Calculated properties

1. GeTe (Cmcm): Boltzmann equation in r²SCAN+D4 (remark: without scattering by electrons) mean lattice thermal conductivity in r2SCAN with dispersion forces at 300 K 4.2 W/(m K), lattice thermal conductivity in its worst direction at 300 K by the Boltzmann equation in r2SCAN 0.78 W/(m K), ratio of the best direction's lattice thermal conductivity to the worst's at 300 K by the Boltzmann equation in r2SCAN 7.66; vs measured: GeTe (R3m): thermal conductivity = 8 W/(m K) (300 K)
2. W2AsTe4 (P-3m1), temperature: 300: Boltzmann equation in r²SCAN+rVV10 mean lattice thermal conductivity in r2SCAN with dispersion forces at 300 K 20.0 W/(m K), lattice thermal conductivity in its worst direction at 300 K by the Boltzmann equation in r2SCAN 0.96 W/(m K), ratio of the best direction's lattice thermal conductivity to the worst's at 300 K by the Boltzmann equation in r2SCAN 30.82, mean width of the phonons, as a share of their frequency, at 300 K by the Boltzmann equation in r2SCAN 0.34 %, share of the lattice thermal conductivity that is tunnelling between modes at 300 K by the Boltzmann equation in r2SCAN 0.28 %
3. wurtzite GaAs (P63mc), temperature: 300: Boltzmann equation in r²SCAN+rVV10 mean lattice thermal conductivity in r2SCAN with dispersion forces at 300 K 38.9 W/(m K), lattice thermal conductivity in its worst direction at 300 K by the Boltzmann equation in r2SCAN 37.81 W/(m K), ratio of the best direction's lattice thermal conductivity to the worst's at 300 K by the Boltzmann equation in r2SCAN 1.04, mean width of the phonons, as a share of their frequency, at 300 K by the Boltzmann equation in r2SCAN 0.52 %, share of the lattice thermal conductivity that is tunnelling between modes at 300 K by the Boltzmann equation in r2SCAN 0.12 %; vs measured: GaAs (F-43m): thermal conductivity = 0.46 W/(cm K) (300 K)
4. ZnIn2SnP4 (I-4), temperature: 300: Boltzmann equation in r²SCAN+rVV10 mean lattice thermal conductivity in r2SCAN with dispersion forces at 300 K 40.2 W/(m K), lattice thermal conductivity in its worst direction at 300 K by the Boltzmann equation in r2SCAN 38.67 W/(m K), ratio of the best direction's lattice thermal conductivity to the worst's at 300 K by the Boltzmann equation in r2SCAN 1.06, mean width of the phonons, as a share of their frequency, at 300 K by the Boltzmann equation in r2SCAN 0.33 %, share of the lattice thermal conductivity that is tunnelling between modes at 300 K by the Boltzmann equation in r2SCAN 0.13 %